At the r²SCAN level, Sr₂CaAlSi₂ (space group No. 72) shows an energy above hull of 122 meV/atom, a cohesive energy of 3.50 eV/atom, a states at Fermi level of 0.40 per eV per atom, an unenhanced Sommerfeld coefficient of 5.58 mJ/(mol K²) and a density of 2.90 g/cm³. At the r²SCAN level, Ti₄GaC₃ (space group No. 194) shows an energy above hull of 0.0 meV/atom, a cohesive energy of 6.49 eV/atom, a states at Fermi level of 0.22 per eV per atom, an unenhanced Sommerfeld coefficient of 4.16 mJ/(mol K²) and a density of 5.18 g/cm³. According to r²SCAN, Y₂Rh₃Si₅ (space group No. 72) has an energy above hull of 0.0 meV/atom, a cohesive energy of 5.82 eV/atom, a states at Fermi level of 0.38 per eV per atom, an unenhanced Sommerfeld coefficient of 9.0 mJ/(mol K²) and a density of 6.39 g/cm³. According to r²SCAN, BaEu (space group No. 129) has an energy above hull of 22 meV/atom, a cohesive energy of 2.09 eV/atom, a states at Fermi level of 0.83 per eV per atom, an unenhanced Sommerfeld coefficient of 3.90 mJ/(mol K²) and a density of 4.38 g/cm³. At the r²SCAN level, Ca₃Y₃ScS₈ (space group No. 166) shows an energy above hull of 16 meV/atom, a cohesive energy of 5.46 eV/atom, a states at Fermi level of 0.26 per eV per atom, an unenhanced Sommerfeld coefficient of 9.2 mJ/(mol K²) and a density of 3.32 g/cm³. According to r²SCAN, CrRuRh₂ (space group No. 139) has an energy above hull of 43 meV/atom, a cohesive energy of 5.24 eV/atom, a states at Fermi level of 0.65 per eV per atom, an unenhanced Sommerfeld coefficient of 6.12 mJ/(mol K²) and a density of 10.97 g/cm³. According to r²SCAN, Nb₃V₂Rh (space group No. 65) has an energy above hull of 53 meV/atom, a cohesive energy of 5.87 eV/atom, a states at Fermi level of 0.63 per eV per atom, an unenhanced Sommerfeld coefficient of 9.00 mJ/(mol K²) and a density of 8.54 g/cm³. According to r²SCAN, Mg₈RhZn₂ (space group No. 12) has an energy above hull of 50 meV/atom, a cohesive energy of 2.15 eV/atom, a states at Fermi level of 0.36 per eV per atom, an unenhanced Sommerfeld coefficient of 9.2 mJ/(mol K²) and a density of 3.38 g/cm³. At the r²SCAN level, Gd4Ru6O19 (space group I23) shows an energy above hull of 80 meV/atom, a cohesive energy of 5.73 eV/atom, a states at Fermi level of 0.19 per eV per atom, an unenhanced Sommerfeld coefficient of 13.3 mJ/(mol K²) and a density of 7.55 g/cm³. According to r²SCAN, ScGeO (space group No. 129) has an energy above hull of 88 meV/atom, a cohesive energy of 5.84 eV/atom, a states at Fermi level of 0.18 per eV per atom, an unenhanced Sommerfeld coefficient of 1.26 mJ/(mol K²) and a density of 4.73 g/cm³. According to r²SCAN, PdPtAu₂Sn₆ (space group No. 14) has an energy above hull of 59 meV/atom, a cohesive energy of 3.85 eV/atom, a states at Fermi level of 0.32 per eV per atom, an unenhanced Sommerfeld coefficient of 7.6 mJ/(mol K²), a density of 10.25 g/cm³ and a formation energy with spin-orbit coupling of -0.228 eV/atom. According to r²SCAN, ScZr4TiSi4 (space group P4/m) has an energy above hull of 28 meV/atom, a cohesive energy of 5.90 eV/atom, a states at Fermi level of 0.56 per eV per atom, an unenhanced Sommerfeld coefficient of 13.1 mJ/(mol K²) and a density of 5.18 g/cm³. According to r²SCAN, CaAu₄In (space group No. 63) has an energy above hull of 44 meV/atom, a cohesive energy of 3.51 eV/atom, a states at Fermi level of 0.31 per eV per atom, an unenhanced Sommerfeld coefficient of 4.32 mJ/(mol K²), a density of 12.48 g/cm³ and a formation energy with spin-orbit coupling of -0.478 eV/atom. According to r²SCAN, Sr₂Ag₃Al₄Si (space group No. 115) has an energy above hull of 88 meV/atom, a cohesive energy of 3.38 eV/atom, a states at Fermi level of 0.42 per eV per atom, an unenhanced Sommerfeld coefficient of 9.9 mJ/(mol K²) and a density of 4.91 g/cm³. At the r²SCAN level, SnTaO3 (space group C2) shows an energy above hull of 108 meV/atom, a cohesive energy of 6.31 eV/atom, a states at Fermi level of 0.009 per eV per atom, an unenhanced Sommerfeld coefficient of 0.10 mJ/(mol K²), a density of 6.91 g/cm³ and a formation energy with spin-orbit coupling of -2.356 eV/atom. According to r2SCAN+U, Rb₅Pu₃O₁₂ (space group No. 189) has an energy above hull of 22 meV/atom, a states at Fermi level of 0.05 per eV per atom, an unenhanced Sommerfeld coefficient of 2.2 mJ/(mol K²), a density of 5.94 g/cm³ and a states at Fermi level with spin-orbit coupling of 0.05 per eV per atom.